DFT results

PrScO3 (space group Cmcm) was studied in r²SCAN, where its unit cell volume (Z = 4) equals 258.6 Å³.
Within r²SCAN, monoclinic BaCuS3 (space group P2_1/c) is found to have a volume of the conventional unit cell of 492.6 Å³ and a number of formula units Z of 4.
Within rVV10, trigonal AlAsSiSe (space group P3m1) is found to have a unit cell volume of 98.52 Å³ and a number of atoms in the cell of 4.
hexagonal lithium hydride (LiH) (space group P-6m2) was studied in r²SCAN, where its conventional cell volume (Z = 1) equals 16.64 Å³ and its volume per atom equals 8.320 Å³.
Within SCAN, trigonal ordered In0.5Al1.5NAs (space group P3m1) is found to have a unit cell volume of 138.6 Å³, a number of atoms in the cell of 8 and a volume per atom of 17.32 Å³.
Within PET-OMat-S (machine-learned potential), trigonal ordered Mg0.5Hg0.5S0.75Se0.25 (space group P3m1) is found to have a volume of the conventional unit cell (8 atoms) of 206.9 Å³.
orthorhombic ordered Ga0.5Al0.5As0.75Sb0.25 (space group Pmm2) was studied in GGA-PBEsol, where its conventional cell volume equals 194.0 Å³ and its number of atoms in the cell equals 8.
trigonal CaTlO6I (space group P312) was studied in r²SCAN, where its unit cell volume equals 127.3 Å³ and its number of formula units Z equals 1.
orthorhombic MnRuPtNi5 (space group Immm) was studied in GGA-PBEsol, where its cell volume equals 376.0 Å³ and its number of atoms in the cell equals 32.
Within GGA-PBEsol, tetragonal V5Ru4Pt (space group P4/mmm) is found to have a cell volume (Z = 1) of 133.6 Å³ and a volume per atom of 13.36 Å³.
tetragonal HgInGa4Te8 (space group P-42m) was studied in r²SCAN, where its volume of the unit cell equals 462.3 Å³ and its number of formula units Z equals 1.
Within r²SCAN, Ce3Mn4Ge4 (space group Immm) is found to have a cell volume V (22 atoms) of 444.0 Å³ and a volume per atom of 20.18 Å³.
Within r²SCAN+rVV10, tetragonal PbBiO2Cl (space group I4mm) is found to have a unit-cell volume (Z = 2) of 190.9 Å³.
Within r²SCAN, rhombohedral lithium hexafluoroarsenate(V) (LiAsF6) (space group R-3) is found to have a conventional cell volume (hexagonal axes, 24 atoms) of 276.2 Å³.
Within HSE, tetragonal Rh2Fe3 (space group I4/mmm) is found to have a volume of the conventional unit cell (Z = 2) of 133.4 Å³ and a volume per atom of 13.34 Å³.
monoclinic SnZr2Se3Te2S (space group Cm) was studied in r²SCAN+D3(BJ), where its conventional cell volume equals 502.7 Å³ and its number of atoms in the cell equals 18.
Within LDA, trigonal BiGe2InTe5 (space group P3m1) is found to have a volume of the unit cell of 252.2 Å³ and a number of formula units Z of 1.
Within rigid-ion Morse (force field), Ba2TiSnO6 (space group Fm-3m) is found to have a volume of the unit cell of 536.0 Å³, a number of atoms in the cell of 40 and a volume per atom of 13.40 Å³.
cubic ZrAuZn2 (space group Fm-3m) was studied in HSE, where its cell volume V (Z = 4) equals 266.4 Å³.
lonsdaleite germanium was studied in GGA-PBEsol, where its conventional cell volume (4 atoms) equals 91.17 Å³ and its volume per atom equals 22.79 Å³.
Within HSE06+D3, rhombohedral K2LaBiTe4 (space group R-3m) is found to have a unit cell volume (hexagonal axes, 24 atoms) of 848.4 Å³.
tetragonal Ag2CuPO4 (space group P4/nmm) was studied in r²SCAN+rVV10, where its unit cell volume (Z = 2) equals 219.5 Å³.
cubic Li7MgCu4Ge4 (space group P-43m) was studied in r²SCAN+rVV10, where its volume of the conventional unit cell (16 atoms) equals 209.8 Å³.
Within MS-B86bl, hexagonal Co3Si (space group P6_3/mmc) is found to have a unit cell volume of 81.15 Å³ and a number of atoms in the cell of 8.